First-principles data

C4H16Cl4CuN2O2 [C2/c] was studied in r2SCAN+rVV10, where its volume equals 10.2 Å³/atom.

Pt₄Cu₂SiB₂S₁₀ [P222₁, #17] was studied in DFT-r2SCAN, where its lattice thermal conductivity in its best direction at 300 K by the Boltzmann equation in r2SCAN equals 18.53 W/(m K).

Within r2SCAN+U+rVV10, Cs3FeCl5 [I4/mcm] is found to have a volume of 33.5 Å³/atom.

Cu (111) with a LuMg (111) overlayer was studied in r2SCAN+rVV10, where its work of separation equals 2.72 J/m², its shortest distance across equals 2.45 Å and its contact potential equals -1.94 eV.

A (112̄0)-oriented surface of Sc₇BCl₁₂ [R3, #146] was studied in DFT-r2SCAN, where its surface energy equals 0.20 J/m2.

Within HSE12s, a neutral V-on-Cr antisite in V2MoCr [Fm-3m] (32-atom cell) is found to have a density of states within about 0.4 eV of the Fermi level of 0.872 states/eV per atom.

Within r2SCAN+rVV10, a (140)-oriented surface of Al₃AuFe₃Cs₄H₁₈ [P1̄, #2] (NM calculation) is found to have a surface ionization energy of 4.12 eV.

Within r2SCAN with HSE06 band edges, interstitial Bi in Bi3Al5O12 [Ia-3d] (in the growth that favours it most) is found to have a formation energy with Fermi level in mid gap of 6.89 eV.